Simulation summary

## Na3AsS3 (P213), hydrogen interstitial defect
DD-RSH-CAM results
(+/0) defect level above the top of the valence band: 2.30 eV
(+/0) defect level below the bottom of the conduction band: 2.04 eV
(0/-) defect level above the top of the valence band: 2.57 eV
(0/-) defect level below the bottom of the conduction band: 1.78 eV

## MoTiSiGe3 (C2), -2.25% biaxial strain in the (010) plane
DFT-r2SCAN results
theoretical band-gap energy: 0.0 eV

## CsK2NpO5 (Immm)
DFT-r2SCAN results
energy above the convex hull: 0.0 meV per atom
cohesive energy (E_coh): 4.75 eV atom⁻¹
calculated density: 5.07 g/cm³
formation energy with SOC: -2.466 eV atom⁻¹

## Hf3Zr2N4 (C2/m)
DFT-r2SCAN results
total magnetic moment per atom: 0.0 μB per atom

## RbKP6 (I422)
DFT-PBEsol results
volume: 31 A^3/atom

## M'-YTaO4 (P2/c), holes
HSE06 with spin–orbit coupling results
S (300 K, doping 1e+18 cm⁻³): 604 μV/K
S (300 K, doping 1e+19 cm⁻³): 407 μV/K
S (300 K, doping 1e+20 cm⁻³): 219 μV/K
S (300 K, doping 1e+21 cm⁻³): 81 μV/K

## full-Heusler Co2TiSi(331) surface
DFT-r2SCAN results
WF: 3.9 eV

## LiSrScTe3 (P21/m)
r2SCAN+rVV10 results
volume: 29 A^3/atom

## Pmmn CuTe(001) on P42/mnm TiO2(110)
r2SCAN+rVV10 with HSE06 band edges results
remark: this method failed a lab check: a barrier's change between two metals on one substrate
n-type SBH: 0.612 eV
p-type SBH: 2.76 eV

## PbTaNbV2O11 (R3m), +1% (0001) biaxial strain
DFT-r2SCAN results
CBM effective mass: 0.96 m₀

## Ba7EuIr2O12 (R32)
DFT-r2SCAN results
total magnetic moment per atom: 0.0 μB per atom

## Cu2In2O5 (P2/c)
DFT-r2SCAN results
n-type DOS effective mass: 0.31 m₀
N_C (300 K): 4.2e+18 cm⁻³
energy offset of the next same-spin conduction band: 0.29 eV
ΔE from CBM to opposite-spin CBM: 0.00 eV
hole effective mass: 6.5 m₀
valence-band density-of-states effective mass: 6.0 m₀

## MgZnPb2Br8 (C2/m), -3% [010] uniaxial strain
B1WC results
theoretical band-gap energy: 3.4 eV

## LiAlP2S6 (C2/c), absolute temperature 600 K
r2SCAN+rVV10 results
size of cubic forces relative to harmonic forces in per cent for classical thermal motion: 22
four-phonon percentage of the total scattering rate of heat-carrying phonons: 13
Wigner coherence term as a percentage of total κ_L: 17

## NbNi2Zn3 (P4/mmm)
AM05 results
theoretical band-gap energy: 0.0 eV

## Cd2SeTe (R3m)
DFT-HSE06 results
theoretical smallest valence-to-conduction band gap at the same k-point: 1.085 eV